Calculated properties

r²SCAN and HSE06 run on gadolinium yttrium oxide (Gd3Y5O12) [P1] (remark: signs depend on the cell's orientation) finished: e11 component of the piezoelectric stress tensor = 0.02 C m⁻², e12 component of the piezoelectric stress tensor = 0.02 C m⁻², e13 component of the piezoelectric stress tensor = 0.01 C m⁻², e14 component of the piezoelectric stress tensor = 0.00 C m⁻², e15 component of the piezoelectric stress tensor = 0.00 C m⁻², e16 component of the piezoelectric stress tensor = 0.00 C m⁻²
r²SCAN+rVV10 and r²SCAN run on CdZn2Te3 [Cc] (remark: signs depend on the cell's orientation) finished: e11 component of the piezoelectric stress tensor = -0.01 C m⁻², e12 component of the piezoelectric stress tensor = 0.01 C m⁻², e13 component of the piezoelectric stress tensor = 0.01 C m⁻², e15 component of the piezoelectric stress tensor = 0.00 C m⁻², e24 component of the piezoelectric stress tensor = -0.01 C m⁻², e26 component of the piezoelectric stress tensor = 0.01 C m⁻²
r²SCAN+U and HSE06 run on NiCoV4O12 [P1] (remark: signs depend on the cell's orientation) finished: e31 component of the piezoelectric stress tensor = 0.01 C m⁻², e32 component of the piezoelectric stress tensor = 0.00 C m⁻², e33 component of the piezoelectric stress tensor = -0.01 C m⁻², e34 component of the piezoelectric stress tensor = 0.00 C m⁻², e35 component of the piezoelectric stress tensor = 0.01 C m⁻², e36 component of the piezoelectric stress tensor = 0.00 C m⁻²
r²SCAN+rVV10 and r²SCAN run on GaAlTeS [P3m1] (remark: signs depend on the cell's orientation) finished: e15 component of the piezoelectric stress tensor = 0.00 C m⁻², e22 component of the piezoelectric stress tensor = 0.19 C m⁻², e31 component of the piezoelectric stress tensor = 0.01 C m⁻², e33 component of the piezoelectric stress tensor = -0.06 C m⁻²
r²SCAN+U and HSE06 run on FeV(P2O7)2 [P1] (remark: signs depend on the cell's orientation) finished: e11 component of the piezoelectric stress tensor = 0.01 C m⁻², e12 component of the piezoelectric stress tensor = 0.27 C m⁻², e13 component of the piezoelectric stress tensor = 0.08 C m⁻², e14 component of the piezoelectric stress tensor = 0.00 C m⁻², e15 component of the piezoelectric stress tensor = 0.24 C m⁻², e16 component of the piezoelectric stress tensor = 0.17 C m⁻²
r2SCAN run on ordered AlAs0.5P0.5 [P-4m2] (remark: signs depend on the cell's orientation) finished: e15 component of the piezoelectric stress tensor = -0.03 C m⁻², e31 component of the piezoelectric stress tensor = -0.03 C m⁻²
r2SCAN run on BeSnAsP [I2_12_12_1] (remark: signs depend on the cell's orientation) finished: e14 component of the piezoelectric stress tensor = 0.07 C m⁻², e25 component of the piezoelectric stress tensor = 0.06 C m⁻², e36 component of the piezoelectric stress tensor = 0.05 C m⁻²
r²SCAN and HSE06 run on Ag2FeSiS4 [Pc] (remark: signs depend on the cell's orientation) finished: e11 component of the piezoelectric stress tensor = -0.35 C m⁻², e12 component of the piezoelectric stress tensor = 0.24 C m⁻², e13 component of the piezoelectric stress tensor = 0.17 C m⁻², e15 component of the piezoelectric stress tensor = 0.00 C m⁻², e24 component of the piezoelectric stress tensor = 0.03 C m⁻², e26 component of the piezoelectric stress tensor = 0.12 C m⁻²
r²SCAN+U and HSE06 run on CuAl2CrTi2S8 [Cm] (remark: signs depend on the cell's orientation) finished: e31 component of the piezoelectric stress tensor = 0.08 C m⁻², e32 component of the piezoelectric stress tensor = 0.12 C m⁻², e33 component of the piezoelectric stress tensor = -0.02 C m⁻², e35 component of the piezoelectric stress tensor = 0.06 C m⁻²
r²SCAN+rVV10 and r²SCAN run on ordered Mg0.5Zn0.5Se [Pmc2_1] (remark: signs depend on the cell's orientation) finished: e15 component of the piezoelectric stress tensor = -0.14 C m⁻², e24 component of the piezoelectric stress tensor = -0.13 C m⁻², e31 component of the piezoelectric stress tensor = -0.14 C m⁻², e32 component of the piezoelectric stress tensor = -0.16 C m⁻², e33 component of the piezoelectric stress tensor = 0.26 C m⁻²
r²SCAN+rVV10 and r²SCAN run on Sb2O2(CO3) [Cm] (remark: signs depend on the cell's orientation) finished: e11 component of the piezoelectric stress tensor = -0.36 C m⁻², e12 component of the piezoelectric stress tensor = -0.20 C m⁻², e13 component of the piezoelectric stress tensor = -0.01 C m⁻², e15 component of the piezoelectric stress tensor = 0.67 C m⁻², e24 component of the piezoelectric stress tensor = 0.82 C m⁻², e26 component of the piezoelectric stress tensor = 0.74 C m⁻²
r²SCAN+rVV10 and PBEsol+U run on CuMnInTe3 [Cm] (remark: signs depend on the cell's orientation) finished: e31 component of the piezoelectric stress tensor = 0.05 C m⁻², e32 component of the piezoelectric stress tensor = -0.03 C m⁻², e33 component of the piezoelectric stress tensor = -0.08 C m⁻², e35 component of the piezoelectric stress tensor = -0.03 C m⁻²
r²SCAN+rVV10 and r²SCAN run on strontium calcium gold antimonide (SrCaAuSb) [F-43m] (remark: signs depend on the cell's orientation) finished: e14 component of the piezoelectric stress tensor = -0.04 C m⁻²
r2SCAN run on GaPSeS3 [P1] (remark: signs depend on the cell's orientation) finished: e11 component of the piezoelectric stress tensor = 0.02 C m⁻², e12 component of the piezoelectric stress tensor = 0.00 C m⁻², e13 component of the piezoelectric stress tensor = 0.00 C m⁻², e14 component of the piezoelectric stress tensor = 0.03 C m⁻², e15 component of the piezoelectric stress tensor = 0.06 C m⁻², e16 component of the piezoelectric stress tensor = 0.01 C m⁻²
r²SCAN+rVV10 and r²SCAN run on Sb3AsS6 [Pmc21] (remark: signs depend on the cell's orientation) finished: e15 component of the piezoelectric stress tensor = -0.93 C m⁻², e24 component of the piezoelectric stress tensor = 0.04 C m⁻², e31 component of the piezoelectric stress tensor = -0.01 C m⁻², e32 component of the piezoelectric stress tensor = 0.10 C m⁻², e33 component of the piezoelectric stress tensor = 0.15 C m⁻²
r²SCAN+rVV10 and HSE06 run on C13H14Cl2CoN2 [Imm2] (remark: signs depend on the cell's orientation) finished: e15 component of the piezoelectric stress tensor = 0.01 C m⁻², e24 component of the piezoelectric stress tensor = 0.12 C m⁻², e31 component of the piezoelectric stress tensor = 0.05 C m⁻², e32 component of the piezoelectric stress tensor = 0.04 C m⁻², e33 component of the piezoelectric stress tensor = 0.12 C m⁻²
r2SCAN run on Ag2B2SeS3 [C2] (remark: signs depend on the cell's orientation) finished: e14 component of the piezoelectric stress tensor = -0.13 C m⁻², e16 component of the piezoelectric stress tensor = -0.17 C m⁻², e21 component of the piezoelectric stress tensor = -0.32 C m⁻², e22 component of the piezoelectric stress tensor = -0.01 C m⁻², e23 component of the piezoelectric stress tensor = 0.27 C m⁻², e25 component of the piezoelectric stress tensor = 0.05 C m⁻²
r²SCAN+rVV10 and r²SCAN run on AgInTeSe [Cc] (remark: signs depend on the cell's orientation) finished: e31 component of the piezoelectric stress tensor = -0.08 C m⁻², e32 component of the piezoelectric stress tensor = 0.11 C m⁻², e33 component of the piezoelectric stress tensor = 0.01 C m⁻², e35 component of the piezoelectric stress tensor = 0.04 C m⁻²
r²SCAN+U and HSE06 run on MnCr2GeSe6 [R3] (remark: signs depend on the cell's orientation) finished: e11 component of the piezoelectric stress tensor = -0.20 C m⁻², e14 component of the piezoelectric stress tensor = -0.08 C m⁻², e15 component of the piezoelectric stress tensor = -0.20 C m⁻², e22 component of the piezoelectric stress tensor = -0.13 C m⁻², e31 component of the piezoelectric stress tensor = 0.06 C m⁻², e33 component of the piezoelectric stress tensor = 0.04 C m⁻²
r²SCAN+U and PBEsol+U run on vanadium sulfide (V3S5) [P1] (remark: signs depend on the cell's orientation) finished: e11 component of the piezoelectric stress tensor = 0.93 C m⁻², e12 component of the piezoelectric stress tensor = 0.48 C m⁻², e13 component of the piezoelectric stress tensor = -1.02 C m⁻², e14 component of the piezoelectric stress tensor = 0.03 C m⁻², e15 component of the piezoelectric stress tensor = -0.35 C m⁻², e16 component of the piezoelectric stress tensor = -0.20 C m⁻²
r²SCAN+rVV10 and r²SCAN run on ZnIn2S4 [P63mc] (remark: signs depend on the cell's orientation) finished: e15 component of the piezoelectric stress tensor = -0.08 C m⁻², e31 component of the piezoelectric stress tensor = -0.33 C m⁻², e33 component of the piezoelectric stress tensor = -1.09 C m⁻²
r²SCAN+U and HSE06 run on scandium aluminum molybdenum oxide (Sc2AlMoO6) [R3] (remark: signs depend on the cell's orientation) finished: e11 component of the piezoelectric stress tensor = 0.01 C m⁻², e14 component of the piezoelectric stress tensor = -0.04 C m⁻², e15 component of the piezoelectric stress tensor = -0.23 C m⁻², e22 component of the piezoelectric stress tensor = -0.20 C m⁻², e31 component of the piezoelectric stress tensor = 0.07 C m⁻², e33 component of the piezoelectric stress tensor = 0.93 C m⁻²
r2SCAN run on magnesium aluminum titanium oxide (MgAl2TiO6) [R3] (remark: signs depend on the cell's orientation) finished: e11 component of the piezoelectric stress tensor = -0.55 C m⁻², e14 component of the piezoelectric stress tensor = 0.32 C m⁻², e15 component of the piezoelectric stress tensor = -0.24 C m⁻², e22 component of the piezoelectric stress tensor = -0.08 C m⁻², e31 component of the piezoelectric stress tensor = 0.09 C m⁻², e33 component of the piezoelectric stress tensor = 0.73 C m⁻²
r2SCAN run on BaLaZnNbO6 [P1] (remark: signs depend on the cell's orientation) finished: e21 component of the piezoelectric stress tensor = 0.09 C m⁻², e22 component of the piezoelectric stress tensor = 1.44 C m⁻², e23 component of the piezoelectric stress tensor = 0.45 C m⁻², e24 component of the piezoelectric stress tensor = -0.18 C m⁻², e25 component of the piezoelectric stress tensor = 0.01 C m⁻², e26 component of the piezoelectric stress tensor = -0.07 C m⁻²
r²SCAN+U and HSE06 run on SrCaCrNbO6 [Pc] (remark: signs depend on the cell's orientation) finished: e11 component of the piezoelectric stress tensor = -0.42 C m⁻², e12 component of the piezoelectric stress tensor = -0.03 C m⁻², e13 component of the piezoelectric stress tensor = 0.29 C m⁻², e15 component of the piezoelectric stress tensor = -0.02 C m⁻², e24 component of the piezoelectric stress tensor = -0.14 C m⁻², e26 component of the piezoelectric stress tensor = -0.10 C m⁻²
r2SCAN run on zinc-blende AlAs (remark: signs depend on the cell's orientation) finished: e14 component of the piezoelectric stress tensor = -0.07 C m⁻²
r²SCAN+U and HSE06 run on LiNbO3-type NiTiO3 (remark: signs depend on the cell's orientation) finished: e15 component of the piezoelectric stress tensor = 2.22 C m⁻², e22 component of the piezoelectric stress tensor = 0.86 C m⁻², e31 component of the piezoelectric stress tensor = 0.76 C m⁻², e33 component of the piezoelectric stress tensor = 1.48 C m⁻²
r²SCAN+rVV10 and r²SCAN run on C12H24Br2CaN6O7 [C2] (remark: signs depend on the cell's orientation) finished: e34 component of the piezoelectric stress tensor = 0.02 C m⁻², e36 component of the piezoelectric stress tensor = -0.03 C m⁻²
r²SCAN and HSE06 run on Ba6Y2PtRu3O18 [P3m1] (remark: signs depend on the cell's orientation) finished: e15 component of the piezoelectric stress tensor = -0.01 C m⁻², e22 component of the piezoelectric stress tensor = 0.04 C m⁻², e31 component of the piezoelectric stress tensor = 0.30 C m⁻², e33 component of the piezoelectric stress tensor = 0.58 C m⁻²
r2SCAN run on RuGe4P4 [P1] (remark: signs depend on the cell's orientation) finished: e11 component of the piezoelectric stress tensor = 0.24 C m⁻², e12 component of the piezoelectric stress tensor = 0.09 C m⁻², e13 component of the piezoelectric stress tensor = -0.02 C m⁻², e14 component of the piezoelectric stress tensor = 0.06 C m⁻², e15 component of the piezoelectric stress tensor = 0.02 C m⁻², e16 component of the piezoelectric stress tensor = -0.04 C m⁻²
r2SCAN run on ordered Cd0.5Zn0.5S [I-42d] (remark: signs depend on the cell's orientation) finished: e14 component of the piezoelectric stress tensor = 0.24 C m⁻², e36 component of the piezoelectric stress tensor = 0.25 C m⁻²
r²SCAN+rVV10 and r²SCAN run on strontium lanthanum phosphide (Sr3LaP3) [P2_13] (remark: signs depend on the cell's orientation) finished: e14 component of the piezoelectric stress tensor = 0.28 C m⁻²